Computed values

When AlPb in C2/m is calculated with MACE-MPA-0 (machine-learned potential), the conventional cell volume is 202.7 Å³ and the number of formula units Z is 4.
When V2Mn3Al in P4/mmm is calculated with PBEsol, the conventional cell volume is 70.34 Å³, the number of formula units Z is 1 and the volume per atom is 11.72 Å³.
When Cu2WS2Se2 in Cmm2 is calculated with PBE+D3(BJ), the conventional cell volume is 309.6 Å³, the number of formula units Z is 2 and the volume per atom is 22.11 Å³.
We ran PBEsol on NaBiPI in R3m and found that its conventional cell volume (hexagonal axes, Z = 3) is 344.1 Å³.
When CuSbS₂ in R3m is calculated with PBEsol, the conventional cell volume (hexagonal axes, Z = 3) is 255.0 Å³.
We ran PW91 on Na3OBr in Pm-3m and found that its conventional cell volume is 98.71 Å³ and its number of atoms in the cell is 5.
When Zr₃TiRh₂ in P4mm is calculated with r2SCAN, the conventional cell volume is 109.6 Å³ and the number of formula units Z is 1.
When bcc Ni is calculated with EAM (force field), the conventional cell volume (2 atoms) is 22.10 Å³ and the volume per atom is 11.05 Å³.
We ran r2SCAN on MnRu₂As in Fm3̄m and found that its conventional cell volume (Z = 4) is 216.5 Å³.
When sursassite Mn₂Al₃Si₃O₁₁(OH)₃ is calculated with rev-vdW-DF2, the conventional cell volume is 459.5 Å³, the number of atoms in the cell is 50 and the volume per atom is 9.190 Å³.
We ran PBEsol on ordered In₀.₅Al₀.₅P₀.₅As₀.₅ in P3m1 and found that its conventional cell volume (4 atoms) is 96.26 Å³.
When MgCN₂ in Cmcm is calculated with r²SCAN+rVV10, the conventional cell volume (Z = 28) is 1322 Å³.
When ordered Si₀.₅Sn₀.₅ in P6₃mc is calculated with GFN1-xTB (tight binding), the conventional cell volume (12 atoms) is 331.0 Å³.
We ran r2SCAN on Pb₂Zr₁₁N₁₀ in C2/m and found that its conventional cell volume is 648.1 Å³ and its number of atoms in the cell is 46.
We ran r²SCAN+rVV10 on SrNi2As2 in I4/mmm and found that its conventional cell volume is 178.4 Å³ and its number of formula units Z is 2.
We ran PBEsol on MgY₂O₄ in Cmce and found that its conventional cell volume is 338.6 Å³ and its number of atoms in the cell is 28.